Task: estimate the a dielectric-dependent hybrid+SOC result for β-(Al0.375Ga0.625)2O3/β-AlGaO3 (substrate: β-AlGaO3(010)) (remark: this method failed a lab check: barrier for holes).
Answer: barrier height for holes going from β-(Al0.375Ga0.625)2O3 to β-AlGaO3 0.022 eV

Q: What does HSE06+SOC give for GaAs/Zn0.6875Mg0.3125S0.3125Se0.6875 (substrate: GaAs(110))?
A: The barrier height for holes going from GaAs to Zn0.6875Mg0.3125S0.3125Se0.6875 is 1.377 eV, the calculated band gap of GaAs is 1.304 eV and the calculated band gap of Zn0.6875Mg0.3125S0.3125Se0.6875 is 2.807 eV.

Q: What does HSE06+SOC give for In0.3125Ga0.6875As0.8125Sb0.1875/Al0.5Ga0.5As0.375Sb0.625 on InP(001)?
A: The barrier height for holes going from In0.3125Ga0.6875As0.8125Sb0.1875 to Al0.5Ga0.5As0.375Sb0.625 is -0.110 eV and the calculated band gap of In0.3125Ga0.6875As0.8125Sb0.1875 is 0.513 eV.

Task: estimate the a dielectric-dependent hybrid+SOC result for β-(Al0.25Ga0.75)2O3/β-(Al0.375Ga0.625)2O3 (substrate: β-(Al0.25Ga0.75)2O3(001)) (remark: this method failed a lab check: barrier for holes).
Answer: barrier height for holes going from β-(Al0.25Ga0.75)2O3 to β-(Al0.375Ga0.625)2O3 0.086 eV

Task: estimate the a dielectric-dependent hybrid+SOC result for NaTa0.5Sb0.5O3/PbTiO3 (substrate: LaGaO3(001)).
Answer: barrier height for holes going from NaTa0.5Sb0.5O3 to PbTiO3 -1.81 eV, calculated band gap of NaTa0.5Sb0.5O3 5.36 eV and calculated band gap of PbTiO3 2.38 eV

Task: estimate the a dielectric-dependent hybrid+SOC result for KTaO3/LaGaO3 on KTaO3(001).
Answer: barrier height for holes going from KTaO3 to LaGaO3 -0.059 eV, calculated band gap of KTaO3 3.775 eV and calculated band gap of LaGaO3 5.462 eV

Task: estimate the HSE06+SOC result for InAlAs (In content 43.75%)/AlAsP (P content 50%) (substrate: GaAs(110)).
Answer: barrier height for holes going from In0.4375Al0.5625As to AlAs0.5P0.5 0.652 eV, calculated band gap of In0.4375Al0.5625As 1.372 eV and calculated band gap of AlAs0.5P0.5 1.999 eV

Q: What does a dielectric-dependent hybrid+SOC give for β-(Al0.375Ga0.625)2O3/β-Ga2O3 (substrate: β-Al0.5Ga1.5O3(−201)) (remark: this method failed a lab check: barrier for holes)?
A: The barrier height for holes going from β-(Al0.375Ga0.625)2O3 to β-Ga2O3 is -0.131 eV.